{"compound": "VRhO₄", "space_group": "I4₁md", "method": "r²SCAN+U", "total spin moment per formula unit [μB]": 0.00}
{"compound": "FeCoSb", "space_group": "P4/nmm", "method": "r²SCAN-L", "remark": "another spin order may be lower", "total spin moment per formula unit [μB]": 4.30}
{"compound": "FeMn2S4", "space_group": "C2/m", "method": "DFT (LDA)", "remark": "another spin order may be lower", "total spin moment per formula unit [μB]": 1.65}
{"compound": "PuK₂Cl₆", "space_group": "C2/m", "method": "PBEsol+SOC", "total spin moment per formula unit [μB]": 3.66}
{"compound": "Al₅Mo₃Ti₂", "space_group": "C2/m", "method": "DFT-r2SCAN", "total spin moment per formula unit [μB]": 0.00}
{"compound": "GdCuO2", "space_group": "R-3m", "method": "r²SCAN+U+rVV10", "total spin moment per formula unit [μB]": 0.00}
{"compound": "Co₂B", "space_group": "I4/mcm", "method": "r²SCAN-L", "total spin moment per formula unit [μB]": 2.4}
{"compound": "Mn₂PbS₆", "space_group": "P3̄1m", "method": "PBEsol+SOC", "remark": "not the ground state", "total spin moment per formula unit [μB]": 4.5}